Calculations on CsAmI3 (space group Cmcm) with r2SCAN+rVV10 yield a formation energy relative to the convex hull of 6 meV atom⁻¹, a cohesive energy of the solid of 3.26 eV atom⁻¹, a density of 5.57 g/cm³ and a spin-orbit-corrected formation energy per atom of -1.651 eV atom⁻¹.
With r2SCAN meta-GGA, we obtain for KNaSnF6 (space group P312) a formation energy relative to the convex hull of 17 meV atom⁻¹, a cohesive energy of the solid of 4.11 eV atom⁻¹, a density of 3.15 g/cm³ and a spin-orbit-corrected formation energy per atom of -2.948 eV atom⁻¹.
Calculations on La2MnSbO7 (space group Imma) with r2SCAN+U yield a formation energy relative to the convex hull of 28 meV atom⁻¹, a density of 6.34 g/cm³ and a spin-orbit-corrected formation energy per atom of -2.800 eV atom⁻¹.
Calculations on Rb3SrCd2Cl9 (space group P-3m1) with r2SCAN+rVV10 yield a formation energy relative to the convex hull of 50 meV atom⁻¹, a cohesive energy of the solid of 3.33 eV atom⁻¹ and a density of 3.27 g/cm³.
Calculations on C26H34N4 (space group P-1) with r2SCAN+rVV10 yield a formation energy relative to the convex hull of 144 meV atom⁻¹, a cohesive energy of the solid of 4.73 eV atom⁻¹ and a density of 1.33 g/cm³.
With r2SCAN+rVV10, we obtain for Tl2TcBr2F4 (space group C2/m) a formation energy relative to the convex hull of 46 meV atom⁻¹, a cohesive energy of the solid of 3.77 eV atom⁻¹, a density of 6.51 g/cm³ and a spin-orbit-corrected formation energy per atom of -1.747 eV atom⁻¹.
With r2SCAN+rVV10, we obtain for BaZnSn2F8 (space group P-1) a formation energy relative to the convex hull of 74 meV atom⁻¹, a cohesive energy of the solid of 4.38 eV atom⁻¹, a density of 5.35 g/cm³ and a spin-orbit-corrected formation energy per atom of -2.883 eV atom⁻¹.
With r2SCAN meta-GGA, we obtain for K3Na3ZnF8 (space group R-3m) a formation energy relative to the convex hull of 48 meV atom⁻¹, a cohesive energy of the solid of 3.82 eV atom⁻¹ and a density of 2.87 g/cm³.
With r2SCAN+rVV10, we obtain for LiUI4Cl2 (space group C2) a formation energy relative to the convex hull of 28 meV atom⁻¹, a cohesive energy of the solid of 3.36 eV atom⁻¹, a density of 4.70 g/cm³ and a spin-orbit-corrected formation energy per atom of -1.369 eV atom⁻¹.
Calculations on Y2MnSnO6 (space group R3) with r2SCAN+U yield a formation energy relative to the convex hull of 59 meV atom⁻¹, a density of 5.66 g/cm³ and a spin-orbit-corrected formation energy per atom of -2.942 eV atom⁻¹.
Calculations on Bi2ZnPdO6 (space group R3) with r2SCAN meta-GGA yield a formation energy relative to the convex hull of 40 meV atom⁻¹, a cohesive energy of the solid of 3.82 eV atom⁻¹, a density of 9.00 g/cm³ and a spin-orbit-corrected formation energy per atom of -1.011 eV atom⁻¹.
With r2SCAN meta-GGA, we obtain for K2ZrGe2O7 (space group C2/c) a formation energy relative to the convex hull of 0.0 meV atom⁻¹, a cohesive energy of the solid of 5.35 eV atom⁻¹ and a density of 4.08 g/cm³.
With r2SCAN meta-GGA, we obtain for Na3Ca2SbO6 (space group Fddd) a formation energy relative to the convex hull of 0.0 meV atom⁻¹, a cohesive energy of the solid of 4.57 eV atom⁻¹, a density of 3.96 g/cm³ and a spin-orbit-corrected formation energy per atom of -2.321 eV atom⁻¹.
With r2SCAN+rVV10, we obtain for Ag2MgP2S6 (space group C2/c) a formation energy relative to the convex hull of 0.0 meV atom⁻¹, a cohesive energy of the solid of 3.63 eV atom⁻¹ and a density of 3.60 g/cm³.
With r2SCAN meta-GGA, we obtain for Ba2YSn2F11 (space group P32) a formation energy relative to the convex hull of 74 meV atom⁻¹, a cohesive energy of the solid of 5.08 eV atom⁻¹, a density of 4.93 g/cm³ and a spin-orbit-corrected formation energy per atom of -3.548 eV atom⁻¹.
Calculations on OsO3F2 (space group P21/c) with r2SCAN+rVV10 yield a formation energy relative to the convex hull of 0.0 meV atom⁻¹, a cohesive energy of the solid of 4.51 eV atom⁻¹, a density of 6.02 g/cm³ and a spin-orbit-corrected formation energy per atom of -1.352 eV atom⁻¹.
With r2SCAN+U, we obtain for CuRuF6 (space group P-1) a formation energy relative to the convex hull of 0.0 meV atom⁻¹ and a density of 4.66 g/cm³.
Calculations on GaTe (space group C2/m) with r2SCAN+rVV10 yield a formation energy relative to the convex hull of 89 meV atom⁻¹, a cohesive energy of the solid of 3.10 eV atom⁻¹, a density of 5.00 g/cm³ and a spin-orbit-corrected formation energy per atom of -0.321 eV atom⁻¹. In the lab, GaTe (monoclinic, C2/m) shows a density of 5.44 g/cm³.
Calculations on Tl2Ag2USe4 (space group C2/m) with r2SCAN+rVV10 yield a formation energy relative to the convex hull of 0.0 meV atom⁻¹, a cohesive energy of the solid of 3.87 eV atom⁻¹, a density of 8.39 g/cm³ and a spin-orbit-corrected formation energy per atom of -0.738 eV atom⁻¹.
Calculations on TbHo2TmN4 (space group P2/m) with r2SCAN meta-GGA (remark: 4f levels left out) yield a formation energy relative to the convex hull of 7 meV atom⁻¹ and a density of 10.36 g/cm³.
Calculations on CuFeCrO4 (space group P4122) with r2SCAN+U yield a formation energy relative to the convex hull of 39 meV atom⁻¹ and a density of 5.39 g/cm³.
Calculations on ZnS2O6Cl2 (space group P-3) with r2SCAN+rVV10 yield a formation energy relative to the convex hull of 0.0 meV atom⁻¹, a cohesive energy of the solid of 3.80 eV atom⁻¹ and a density of 2.49 g/cm³.
Calculations on ScPaSe4 (space group C2/m) with r2SCAN+rVV10 yield a formation energy relative to the convex hull of 22 meV atom⁻¹, a cohesive energy of the solid of 5.32 eV atom⁻¹, a density of 5.82 g/cm³ and a spin-orbit-corrected formation energy per atom of -1.688 eV atom⁻¹.
With r2SCAN+rVV10, we obtain for K2PaCl6 (space group C2/m) a formation energy relative to the convex hull of 15 meV atom⁻¹, a cohesive energy of the solid of 4.17 eV atom⁻¹, a density of 3.19 g/cm³ and a spin-orbit-corrected formation energy per atom of -2.324 eV atom⁻¹.